Calculated properties

r²SCAN gives InS2Sc4 (Cmcm, no. 63) a reflectivity at 450 nm of 40 %, a reflectivity at 550 nm of 49 %, a reflectivity at 633 nm of 50 % and a reflectivity at 650 nm of 50 %.

r²SCAN gives CuIn2Pd4Sr (R-3m, no. 166) a reflectivity at 450 nm of 48 %, a reflectivity at 550 nm of 56 %, a reflectivity at 633 nm of 64 % and a reflectivity at 650 nm of 65 %.